Calculated properties

## Sr₂PdCu₄Sb₃ (space group P4̄m2)
r2SCAN results
volume of the conventional unit cell: 210.2 Å³
number of atoms in the cell: 10

## SnGeO₄ (space group Pmn2₁)
rigid-ion Morse (force field) results
volume of the unit cell: 127.7 Å³
number of formula units Z: 2

## CsScGaThTe₂ (space group P3m1)
r2SCAN results
cell volume (6 atoms): 206.6 Å³

## RbCu₂VS₄ (space group Ama2)
optPBE-vdW results
unit cell volume (32 atoms): 746.8 Å³
volume per atom: 23.34 Å³

## Fe₂HfGe (space group Fm3̄m)
r²SCAN+rVV10 results
unit-cell volume: 207.0 Å³
number of atoms in the cell: 16

## Ca₃SiO (space group Imma)
MACE-MPA-0 (machine-learned potential) results
unit cell volume: 431.0 Å³
number of atoms in the cell: 20

## Cs₂CdTe₂ (space group Ibam)
MACE-MPA-0+D3(BJ) (machine-learned potential) results
volume of the conventional unit cell: 891.8 Å³
number of formula units Z: 4

## Y2ZnCo3 (space group R-3m)
rVV10 results
remark: doubtful
unit cell volume (hexagonal axes, 18 atoms): 294.8 Å³
volume per atom: 16.38 Å³